Calculated properties

1. MnP-type zirconium monotelluride (Pnma), neutral Zr-site vacancy, Zr-rich: r²SCAN defect formation energy 1.2 eV
2. Ag₉Al₂Sn (P4/mmm), neutral Ag-site vacancy (site 2 of 4), 24-atom cell, from the pure elements: GGA-PBEsol defect formation energy 0.9 eV
3. Be5Zn5S8Te2 (Cm), neutral Zn-on-Be antisite (site 3 of 5), 40-atom cell, from the pure elements: GGA-PBEsol defect formation energy 0.4 eV
4. Hf₅Si₄ (P3̄1m), neutral Si-site vacancy (8-fold site), 54-atom cell, Si-rich: SevenNet-l3i5 (machine-learned potential) defect formation energy 0.3 eV
5. NbNi₂ (P6₃/mmc), neutral Ni-site vacancy (site 1 of 2), 36-atom cell, Ni-rich: HSE (remark: doubtful: it includes the strain energy of another functional's geometry) defect formation energy 1.3 eV
6. orthorhombic lanthanum yttrium oxide (Pnma), neutral O-site vacancy, site 8d at 0.19 0.57 0.69, O-rich: r²SCAN defect formation energy 6.9 eV
7. Mg14AlSn (Amm2), neutral Ar interstitial, 32-atom cell, from the pure elements: r2SCAN-L (remark: doubtful: it includes the strain energy of another functional's geometry) defect formation energy 4.4 eV
8. YAlCO (R3̄m), neutral Al-site vacancy, 32-atom cell, from the pure elements: GGA-PBEsol (remark: doubtful) defect formation energy 5.9 eV